Computed values

Within r2SCAN, 8H-SiC (+3% axial strain in the [0001] direction) is found to have a lowest optical phonon at the zone centre (negative if imaginary) of 113.4 cm⁻¹, a mean lattice thermal conductivity at 300 K of 278.8 W/(m K), a lattice thermal conductivity across the c axis at 300 K of 314.4 W/(m K), a lattice thermal conductivity along the c axis at 300 K of 207.5 W/(m K) and a mean lattice thermal conductivity at 300 K with a single isotope of each element of 312.8 W/(m K). When SiC (6H, P63mc) is measured, the thermal conductivity is 4.9 W/(cm K) (293 K, doping 1e17 cm-3) and the thermal conductivity is 4.9 W/(cm K) (single crystal, in the basal plane, 300 K, n-type, N impurity 1e17 per cm3, longitudinal heat flow). When unstrained SiC (6H, P63mc) is measured, the thermal conductivity is 273 W/(m K) (single crystal, along c, 300 K, semi-insulating). tetragonal Ir3ZnGa2 [P4/mmm] was studied in PBEsol, where its lowest optical phonon at the zone centre (negative if imaginary) equals 64.09 cm⁻¹, its resistivity from phonons at 300 K (in the basal plane) equals 3.804 μΩ cm, its resistivity from phonons at 300 K (along c) equals 4.543 μΩ cm, its electron-phonon coupling constant λ equals 0.130 and its electrons' mean free path at 300 K equals 38.27 nm. chalcopyrite ZnGeP2 [I-42d] (shear strain of +3.38% between the [100] and [001] directions) was studied in r2SCAN, where its lowest optical phonon at the zone centre (negative if imaginary) equals 101.2 cm⁻¹, its mean electronic relative permittivity equals 10.61 and its long-wavelength refractive index (mean over directions) equals 3.257. As measured, unstrained ZnGeP2 (chalcopyrite, I-42d) has an electronic permittivity of 10.07 and a refractive index of 3.1 (mid-infrared). Within PBE0, CsCl-type KH ((001) biaxial strain, ε = -1.2%) is found to have a lowest optical phonon at the zone centre (negative if imaginary) of 418.4 cm⁻¹.